## Ba2CuO2I (P2_1/m, no. 11)
r2SCAN+rVV10 results
remark: without LO-TO splitting
highest-frequency Γ mode without LO–TO splitting: 665 cm-1